Computed values

Within r2SCAN, orthorhombic FeNi2 (Cmcm) is found to have an energy above the convex hull of 137 meV atom⁻¹, an atomisation energy per atom of 4.64 eV per atom, an electronic density of states at the Fermi level N(EF) of 0.99 per eV per atom, a γ_bare of 7.02 mJ/(mol K²) and a density ρ of 8.71 g/cm3. In the lab, FeNi2 (awaruite, Pm-3m) shows a density of 8.1 g/cm³ (natural mineral, specific gravity, minor Co, S and SiO2).

Within r2SCAN+rVV10, LaMgTe2 (Amm2) is found to have an energy above the convex hull of 52 meV atom⁻¹, an atomisation energy per atom of 4.15 eV per atom, an electronic density of states at the Fermi level N(EF) of 0.12 per eV per atom, a γ_bare of 1.08 mJ/(mol K²), a density ρ of 5.71 g/cm3 and an E_form (SOC) of -1.378 eV per atom.

Within r2SCAN, hexagonal Ti4GaGeN2 (P-6m2) is found to have an energy above the convex hull of 28 meV atom⁻¹, an atomisation energy per atom of 5.69 eV per atom, an electronic density of states at the Fermi level N(EF) of 0.45 per eV per atom, a γ_bare of 8.40 mJ/(mol K²) and a density ρ of 5.86 g/cm3.

hexagonal Ni5Cu (P-6m2) was studied in r2SCAN, where its energy above the convex hull equals 49 meV atom⁻¹, its atomisation energy per atom equals 4.48 eV per atom, its electronic density of states at the Fermi level N(EF) equals 1.08 per eV per atom, its γ_bare equals 15.30 mJ/(mol K²) and its density ρ equals 9.23 g/cm3.

CuGeF6 (P-1) was studied in r2SCAN, where its entropy of lattice vibrations at 50 K equals 12.8 J/(mol K), its entropy of lattice vibrations at 100 K equals 46.4 J/(mol K), its entropy of lattice vibrations at 200 K equals 117.6 J/(mol K), its entropy of lattice vibrations at 298 K equals 176.0 J/(mol K), its entropy of lattice vibrations at 600 K equals 299.2 J/(mol K) and its entropy of lattice vibrations at 1000 K equals 397.6 J/(mol K).

tetragonal NiZrGeAs (P4/nmm) was studied in PBEsol+DMFT, where its coefficient of the T-linear term in the electronic heat capacity equals 7.660 mJ/(mol K²).

rhombohedral Fe3Ni2 (R-3m) was studied in r2SCAN, quasi-harmonic to first order, at constant pressure, with the electrons' part, if any, where its heat capacity at constant pressure at 300 K (r2SCAN) equals 120.5 J/(mol K).

cubic MgZrRhIn (110) (F-43m) (thickness t = 4.6 Å) was studied in PBEsol+DMFT, where its coefficient of the T-linear term in the electronic heat capacity equals 12.104 mJ/(mol K²).

Within r2SCAN, tetragonal V4Mn5Ga (P4/mmm) is found to have an energy above the convex hull of 16 meV atom⁻¹, an atomisation energy per atom of 4.01 eV per atom, an electronic density of states at the Fermi level N(EF) of 0.35 per eV per atom, a γ_bare of 8.2 mJ/(mol K²) and a density ρ of 6.65 g/cm3.

Within r2SCAN, orthorhombic Ba12Zn5In (Immm) is found to have an energy above the convex hull of 41 meV atom⁻¹, an atomisation energy per atom of 2.06 eV per atom, an electronic density of states at the Fermi level N(EF) of 0.92 per eV per atom, a γ_bare of 38.9 mJ/(mol K²) and a density ρ of 4.36 g/cm3.

Within r2SCAN, monoclinic Pt7Sn3 (C2/m) is found to have an energy above the convex hull of 78 meV atom⁻¹, an atomisation energy per atom of 5.31 eV per atom, an electronic density of states at the Fermi level N(EF) of 0.24 per eV per atom, a γ_bare of 5.7 mJ/(mol K²), a density ρ of 16.88 g/cm3 and an E_form (SOC) of -0.312 eV per atom.

Within r2SCAN, YbRuGe (P4/nmm) is found to have an energy above the convex hull of 0.0 meV atom⁻¹, an atomisation energy per atom of 4.73 eV per atom, an electronic density of states at the Fermi level N(EF) of 1.19 per eV per atom, a γ_bare of 8.40 mJ/(mol K²), a density ρ of 9.70 g/cm3 and an E_form (SOC) of -0.682 eV per atom.

Within PBEsol+DMFT, hexagonal rhodium (Rh) (P63/mmc) (-2% (0001) biaxial strain) is found to have a coefficient of the T-linear term in the electronic heat capacity of 3.621 mJ/(mol K²). Experimentally, unstrained Rh (fcc, Fm-3m) has a Sommerfeld coefficient of 4.7 mJ/(mol K²).

BaSr3Cu2 (C2/m) was studied in r2SCAN+rVV10, where its energy above the convex hull equals 25 meV atom⁻¹, its atomisation energy per atom equals 2.73 eV per atom, its electronic density of states at the Fermi level N(EF) equals 0.65 per eV per atom, its γ_bare equals 9.18 mJ/(mol K²) and its density ρ equals 3.71 g/cm3.

cubic CeMgNi4 (F-43m) was studied in r2SCAN, where its energy above the convex hull equals 0.0 meV atom⁻¹, its atomisation energy per atom equals 4.38 eV per atom, its electronic density of states at the Fermi level N(EF) equals 0.28 per eV per atom, its γ_bare equals 3.96 mJ/(mol K²) and its density ρ equals 7.86 g/cm3.

Within PBEsol+DMFT, the (010) surface of NiAgSe3 (C2/m) (5.8 Å film) is found to have a coefficient of the T-linear term in the electronic heat capacity of 4.600 mJ/(mol K²).